CaCoNiSi2 (I-4m2)
functional: DFT-PBEsol
magnetic moment: 0.00 μB/formula unit